Simulation summary

Task: estimate the DFT-r2SCAN result for the (101̄0) face of hafnium tin boride (Hf₃Sn₂B₃) in P6̄m2 (slab: large).
Answer: E_ad of H using r²SCAN -0.91 eV

Q: What does DFT-r2SCAN give for RbZn₂Se₂O₇H in P1̄?
A: The single-crystal elastic constant C44 is 12.0 GPa, the single-crystal elastic constant C55 is 19.8 GPa, the single-crystal elastic constant C66 is 10.8 GPa, the single-crystal elastic constant C14 is 4.1 GPa, the single-crystal elastic constant C15 is -1.1 GPa and the single-crystal elastic constant C16 is 2.5 GPa.

Q: What does r2SCAN+U+rVV10 give for a (131)-oriented orthorhombic CuLa₂O₄ surface?
A: The E_surf is 1.3 J m-2.

Task: estimate the r2SCAN+rVV10 result for potassium silver uranium selenide (KAgUSe₃) in Cmcm.
Answer: U magnetic moment 2.00 μ_B

Task: estimate the DFT-r2SCAN result for ErAgPb in P-62m.
Answer: Drude plasma energy ħΩ_p 1.45 eV, r.m.s. Fermi speed 3.96 ×10⁵ m/s, product of electrical resistivity ρ and carrier mean free path λ 96.2 ×10⁻¹⁶ Ω m², minimum plasma frequency 1.20 eV, maximum plasma frequency 1.85 eV and ρ × λ (best axis) 62.6 ×10⁻¹⁶ Ω m²

Task: estimate the MACE-MPA-0 (machine-learned potential) result for a substitutional Zn impurity at the Pt site in Ru-Pt compound RuPt in P4/nmm (substituted fraction x = 1/16).
Answer: energy of substitution -0.5 eV

Q: What does DFT-r2SCAN give for Mg2Ni3Ga2 in R-3m?
A: The shear modulus is 43.8 GPa, the Young's modulus (Y) is 115 GPa, the Poisson's ratio (μ) is 0.32, the theoretical density is 6.14 g/cm3, the bulk modulus B is 105 GPa and the A_U is 0.90.

Task: estimate the DFT-r2SCAN result for the Sc-Rh-In compound Sc₁₂RhIn₃ in P4/mmm.
Answer: mean Bader charge on scandium atoms 0.91 e, mean Bader charge on rhodium atoms -3.16 e and mean Bader charge on indium atoms -2.38 e

Task: estimate the r2SCAN+rVV10 result for P42/nmc HfO2(001) on P-6m2 WN(10-12), which rearranged (remark: an idealized interface; this method failed its lab check).
Answer: inverse interfacial capacitance density including ionic relaxation 0.0 m²/F and relaxed-ion EOT penalty 0.0 Å

Task: estimate the DFT-r2SCAN result for yttrium palladium silicide (Y₂Pd₃Si₂) in C2/m.
Answer: lightness (L*) 75, CIE a* 2, CIELAB b* (+ yellow, − blue) 3 and CIELAB chroma C* 3

Q: What does DFT-PBEsol give for the Mg-Mn-Pd compound Mg₄MnPd₅ in P4/mmm (remark: not the ground state)?
A: The bulk elastic modulus is 113 GPa.

Q: What does AM05 give for the neutral Pt vacancy (site 3 of 3) in Sr-Pt-Pd-Ga compound Sr₂Pt₄PdGa₃ in P4̄m2 (30-site supercell)?
A: The density of states N(E) averaged over approximately E_F ± 0.4 eV is 0.441 states/eV per atom.

Task: estimate the DFT-r2SCAN result for the Ca-Au-Ga compound Ca₃Au₂Ga₄ in C2/m.
Answer: bulk elastic modulus 60 GPa

Q: What does DFT-PBEsol give for In₂Ge₂S₇ in Fd3̄m?
A: The volume is 20 Å³/atom.

Task: estimate the DFT-r2SCAN result for barium yttrium tantalum oxide (Ba₂YTaO₆) in I4/m.
Answer: maximum polar LO phonon wavenumber 691 cm^-1

Q: What does r2SCAN+rVV10 give for calcium lanthanum bromide (CaLaBr₄) in C2/c?
A: The unscreened free-carrier plasma energy ħω_p is 1.75 eV, the minimum unscreened plasma energy over polarizations is 0.08 eV, the lowest volume plasmon energy E_p is 1.21 eV, the interband absorption onset energy is 0.39 eV, the width Δ(ħω) of the transparency band above the plasmon is 0.15 eV and the solar absorptance of an opaque sample is 81 %.